## Zn2MgO3 (P3m1)
PET-OMAD-S (machine-learned potential) results
cell volume (12 atoms): 142.2 Å³

## Al4NiYGe2 (R-3m)
SevenNet-0 (machine-learned potential) results
unit-cell volume (hexagonal axes, 24 atoms): 450.3 Å³
volume per atom: 18.76 Å³

## Zn2CuY3 (P4/mmm)
PET-OMAD-S (machine-learned potential) results
volume of the conventional unit cell (6 atoms): 127.6 Å³
volume per atom: 21.26 Å³

## Ti2PtSr3O9 (P-3c1)
r2SCAN results
volume of the conventional unit cell: 360.9 Å³
number of atoms in the cell: 30

## Nb4V2Mo3 (P-3m1)
PBEsol results
unit cell volume: 141.4 Å³
number of formula units Z: 1

## CuAgBaAs2 (P4/nmm)
PBEsol results
unit cell volume: 205.9 Å³
number of atoms in the cell: 10

## TlCr2 (I4/mmm)
HSE06 results
cell volume V: 88.15 Å³
number of formula units Z: 2

## Ti20RhBa7O36 (P1)
r²SCAN+U results
unit cell volume (64 atoms): 796.2 Å³

## Al2Ga4Sb3P3 (P3m1)
HSE06 results
unit cell volume (12 atoms): 295.5 Å³

## LiIr2Zr (P4/mmm)
vdW-DF2 results
conventional cell volume: 66.44 Å³
number of formula units Z: 1
volume per atom: 16.61 Å³

## BaGeN (R-3m)
vdW-DF2 results
cell volume V (hexagonal axes): 510.0 Å³
number of formula units Z: 6

## CuGe2As3 (Cm)
HSEsol results
volume of the unit cell (12 atoms): 257.3 Å³

## CdBa3Sb2O9 (P-3m1)
SevenNet-0 (machine-learned potential) results
unit cell volume: 225.5 Å³
number of formula units Z: 1

## AgPdO2 (Pmmm)
BEEF-vdW results
unit cell volume: 57.91 Å³
number of atoms in the cell: 4
volume per atom: 14.48 Å³

## Co8MgLa3 (R3m)
r2SCAN results
unit cell volume (hexagonal axes): 582.8 Å³
number of atoms in the cell: 36

## Cu2SrO3 (Cmmm)
PBEsol results
unit cell volume (Z = 2): 156.1 Å³
volume per atom: 13.01 Å³

## TiPtZn2 (Fm-3m)
MACE-MPA-0 (machine-learned potential) results
unit cell volume (Z = 4): 235.6 Å³

## PbSiF6 (C2/c)
r²SCAN+rVV10 results
conventional cell volume (32 atoms): 385.0 Å³

## NiMgF4 (Cmmm)
PBEsol results
volume of the conventional unit cell: 131.2 Å³
number of atoms in the cell: 12
volume per atom: 10.93 Å³

## Nd2O3 (P-3m1)
r2SCAN results
cell volume: 77.45 Å³
number of atoms in the cell: 5

## Al2Ga (P-3m1)
PET-OMAD-S (machine-learned potential) results
unit cell volume (3 atoms): 49.38 Å³

## Zn3PdCa2Ge4 (P-4m2)
r2SCAN results
unit cell volume: 189.8 Å³
number of atoms in the cell: 10

## AlLa3S6 (Cmc2_1)
r²SCAN+rVV10 results
volume of the unit cell (Z = 4): 1034 Å³
volume per atom: 25.86 Å³

## Sr4RhGa3 (Pmm2)
r2SCAN results
unit cell volume (8 atoms): 238.7 Å³